DFT results

According to PET-OMat-S (machine-learned potential), a Cd atom occupying a Cu lattice site (CdCu) in Cu3Pt (Pm-3m, No. 221) (1 in 24) has a ΔE_sub of 0.12 eV.
According to PET-MAD-S 1.6+D3(BJ) (machine-learned potential), a sheet of Bi2ScSbSe6 (Cm, No. 8) (2 layers) has a cleavage energy of 0.35 J/m².
According to r²SCAN, BiAgCsF6 (P1, No. 1) has a net magnetization of 0.00 μB per atom.
At the r2SCAN+rVV10 level, Bi3MnSe6 (P21/m) shows a net magnetization of 0.17 T and a Fermi-level spin polarization of 100 %.
According to r2SCAN with HSE06 band edges, the RuZn3–4H-SiC(000-1) interface (remark: this method failed its lab check) has an n-type barrier height of 1.50 eV and a p-type barrier height of 1.64 eV.
According to r²SCAN, MgCaLiSiN3 (C2/m, No. 12) (at 300 K) has a phonon frequency below which 50% of the heat is carried of 96 cm⁻¹ and a phonon frequency below which 90% of the heat is carried of 340 cm⁻¹.
At the r²SCAN level, Zr4HF3 (I-42m) shows a density ρ of 5.699 g/cm^3, a mean nearest-neighbour distance of 2.044 Å, a cell length a of 4.982 Å, a unit cell dimension c of 9.929 Å, an average nearest-neighbor distance around H (CN = 4) of 1.949 Å and an average nearest-neighbor distance around F (CN = 4) of 2.234 Å.
According to r²SCAN, RhGdO3 (Pnma, No. 62) has an electron density-of-states effective mass of 7.2 m_e, an effective density of states in the conduction band at 300 K of 4.8e+20 per cm³, an energy separation to the next conduction band of the same spin of 0.00 eV, an effective mass of holes of 2.4 m_e, a m*_DOS,h of 2.4 m_e and a NV (300 K) of 9.2e+19 per cm³.
At the r2SCAN+rVV10 and r2SCAN level, Al2MgTe2Se2 (P1, No. 1) (remark: signs depend on the cell's orientation) shows a piezoelectric tensor component e21 of -0.01 C m⁻², a piezoelectric tensor component e22 of 0.04 C m⁻², a piezoelectric tensor component e23 of 0.01 C m⁻², a piezoelectric tensor component e24 of 0.01 C m⁻², a piezoelectric tensor component e25 of -0.13 C m⁻² and a piezoelectric tensor component e26 of 0.01 C m⁻².
According to r²SCAN, fluorite-type Sn2Pt (at 600 K) has a third- to second-order force ratio F3/F2 in percent at classical thermal displacements of 30, a percentage contribution of four-phonon processes to the scattering of heat-carrying phonons of 15 and a 100 × κC/(κP + κC) of 7.
At the r²SCAN level, PtNb2Ti5 (I4/mmm, No. 139) shows a slope of ln(magnetic moment) vs. ln(volume) of 3.69.
According to r²SCAN, Sc2IrAl3 (P63/mmc) has an E_coh (SOC) of 5.07 eV per atom.
According to r2SCAN+U, V4O13P2 (P1, No. 1) has a largest atom-resolved magnetic moment of 0.82 μ_B, a net magnetization of 0.23 T and an energy by which FM order is favored over the best competing order of 2 meV per magnetic atom.
At the GGA-PBEsol level, Tl2Lu2SSe3 (P3m1, No. 156) shows a bulk modulus B0 of 48 GPa.
At the r²SCAN level, RhHgTeO6 (C2/c, No. 15) shows a conduction-band effective mass 9° off the bc-plane normal of 1.6 m_e, an effective electron mass in the b direction of 4.8 m_e and an electron effective mass at 9° from the c axis of 5.2 m_e.
According to r²SCAN, AlFe2 (Pnma, No. 62) has a computed electronic band gap of 0.00 eV.
According to r²SCAN, MnGeOS (P4/nmm, No. 129) has a magnitude of CQ(Ge) of 46.1 MHz, a highest ν_NQR(Ge) of 7.69 MHz, a main component Vzz of the EFG tensor at O of -3.57 ×10²¹ V/m², a (Vxx − Vyy)/Vzz at the O site of 0.00, a magnitude of CQ(O) of 2.21 MHz and a highest ν_NQR(O) of 0.663 MHz.
At the r2SCAN with HSE06 band edges level, Sn on In's site in CuPt-ordered InGaP2 (R3m) (in the growth that favours it most) shows an E_form at the VBM (q = +1) of -0.80 eV and an E_form at the VBM (q = 0) of 0.67 eV.
According to r2SCAN with HSE06 band edges, an O interstitial (O_i) in ilmenite SnZnO3 (in the growth that favours it most) has an energy of defect formation with the Fermi level at the gap centre of 3.36 eV.
According to GGA-PBEsol, ZnRu2Mn (Fm-3m, No. 225) (remark: not the ground state) has a lowest Γ-point phonon frequency excluding acoustic modes (imaginary reported as negative) of 181.4 cm⁻¹.
According to r²SCAN, IrCeSi (P213, No. 198) has a σ_abs/V for a small spherical nanoparticle in water at λ = 400–700 nm of 14 μm²/μm³ and a σ_abs/V for a small spherical nanoparticle in water at λ = 700–1350 nm of 4.3 μm²/μm³.
At the r2SCAN+rVV10 level, Ba6SbS4 (Cmcm, No. 63) shows a Fermi-level DOS including spin-orbit effects of 0.17 per eV per atom.
At the r²SCAN level, TbIr4B4 (P42/n) shows a Fermi-level DOS including spin-orbit effects of 0.25 per eV per atom.
According to r2SCAN+rVV10, a film of AuSn4(010) on MoP(10-10) has an ideal work of separation of 1.18 J/m², a shortest interfacial contact distance of 2.51 Å and a contact potential difference (CPD) of -1.13 eV.